First-principles data

1. Sn<sub>3</sub>Co<sub>3</sub>MgLi (No. 164): DFT (r2SCAN) unit cell volume (Z = 2) 280.5 Å³